{"formula": "Ti3AlN", "sg": "Cmcm, no. 63", "xc": "r2SCAN", "cell volume V (Z = 4) [Å³]": 276.4, "volume per atom [Å³]": 13.82}
{"formula": "Sb3S2", "sg": "R-3m", "xc": "WC", "cell volume V (hexagonal axes) [Å³]": 382.4, "number of formula units Z": 3, "volume per atom [Å³]": 25.50}
{"formula": "CdHgPCl", "sg": "P3m1, no. 156", "xc": "AM05", "cell volume V [Å³]": 113.1, "number of formula units Z": 1}
{"formula": "FeCo3Zn4", "sg": "P4/mmm", "xc": "SevenNet-0 (machine-learned potential)", "cell volume V [Å³]": 97.68, "number of atoms in the cell": 8, "volume per atom [Å³]": 12.21}
{"formula": "Nb4Mo3Ni2", "sg": "P-3m1, no. 164", "xc": "r2SCAN", "cell volume V [Å³]": 141.1, "number of formula units Z": 1}
{"formula": "Cs4Rb2BiAs", "sg": "P-6m2, no. 187", "xc": "r2SCAN+rVV10", "cell volume V (8 atoms) [Å³]": 395.6}
{"formula": "L12 Fe3Ni", "sg": "Pm-3m", "xc": "PET-OMat-S (machine-learned potential)", "cell volume V [Å³]": 41.79, "number of formula units Z": 1}
{"formula": "Bi5Se8", "sg": "F-43m, no. 216", "xc": "r2SCAN+rVV10", "cell volume V [Å³]": 1718, "number of atoms in the cell": 52}